Q: What does PBE+U give for MnCs3F6 (P-1)?
A: The cell volume (Z = 1) is 220.4 Å³.